First-principles data

r2SCAN meta-GGA run on Cd3Li2Mg in #65 finished: net magnetic moment = 0.00 μB per formula unit
r2SCAN meta-GGA run on Pb2AcBr2F5 in C2/m finished: total spin moment = 0.00 μB/formula unit
r2SCAN+rVV10 run on BaLiMn3N3 in #129 finished: total spin moment = 0.00 μB/formula unit
HSE06 hybrid DFT run on Mg3BiSb in P3m1 finished: net magnetic moment per formula unit = 0.00 μB
DFT (PBEsol) run on F6MgMn2 in #164 (remark: not the ground state) finished: net moment = 10.00 μB/formula unit
vdW-DF-cx run on Ge5P12Se5 in #6 finished: total spin moment = 0.00 μB/formula unit
r2SCAN+rVV10 run on PdS6TaY2 in #2 (remark: the magnetic order is undecided) finished: total spin moment = 0.26 μB/formula unit
MS-PBEl run on Au4CeZn2 in #139 (remark: doubtful: the cell isn't fully relaxed; other calculations of this phase find no net moment) finished: total spin moment = 0.83 μB per formula unit
r2SCAN meta-GGA run on LiNbO4Rb2 in #36 finished: total spin moment = 0.00 μB per formula unit
HSE06 hybrid DFT run on double perovskite CaO6Sr2Te finished: net magnetic moment = 0.00 μB per formula unit
r2SCAN meta-GGA run on Er2Ir3Si in R-3m (remark: 4f moments left out) finished: magnetic moment per formula unit = 0.00 μB
r2SCAN meta-GGA run on BiO5V in #15 finished: net magnetic moment = 0.00 μB/formula unit
r2SCAN+rVV10 run on CoGaLa4 in #15 (remark: the magnetic order is undecided) finished: total spin moment = 0.47 μB/formula unit
HSE06 hybrid DFT run on LaMn2NSi2 in #65 finished: magnetic moment per formula unit = 0.00 μB
DFT-LDA run on H3Np in #164 finished: magnetic moment = 0.00 μB per formula unit
r2SCAN meta-GGA run on N13Si4Ti3W4 in #164 finished: total spin moment = 0.00 μB/formula unit
r2SCAN+U run on CaMnTeO6 in P312 finished: total spin moment per formula unit = 0.00 μB
r2SCAN+U run on In2V2O7 in Fd-3m finished: total magnetic moment = 2.00 μB/formula unit
r2SCAN meta-GGA run on As3CsIr2Ru in #5 finished: total magnetic moment = 0.00 μB per formula unit
rev-vdW-DF2 run on ClF3Hf in #11 finished: total spin moment per formula unit = 0.00 μB
r2SCAN meta-GGA run on Cd2OSe in I-42d finished: total magnetic moment per formula unit = 0.00 μB
r2SCAN+rVV10 run on F7K6 in #2 finished: net moment per formula unit = 0.00 μB
AM05 run on Be3Mn4O12SSi3 in #218 (remark: in its own antiferromagnetic order) finished: total spin moment per formula unit = 0.00 μB
TM run on V2FeNi5 in Cmmm (remark: another spin order may be lower) finished: net moment = 1.85 μB per formula unit
HSE06 hybrid DFT run on F6Mn2Sr in #162 finished: total magnetic moment = 10.00 μB/formula unit
DFT-LDA run on Pt2Re2Se5Te3 in #156 (remark: doubtful) finished: net moment = 0.00 μB/formula unit
r2SCAN meta-GGA run on HoO6TaTi in #14 (remark: 4f moments left out) finished: total magnetic moment = 0.00 μB/formula unit
r2SCAN meta-GGA run on BiFeO3 in R3m (remark: other calculations of this phase find no net moment) finished: total spin moment = 4.37 μB per formula unit
DFT (PBE) run on L12 Pt3Fe in Pm-3m (remark: other calculations of this phase find no net moment) finished: magnetic moment per formula unit = 4.34 μB
r2SCAN meta-GGA run on N8Sc4Ti3W in #166 finished: net moment = 0.00 μB per formula unit
r2SCAN meta-GGA run on CaCrFeP2 in #119 finished: magnetic moment = 0.00 μB per formula unit
r2SCAN meta-GGA run on K3Nb2O8Sc in #164 finished: total spin moment = 0.00 μB/formula unit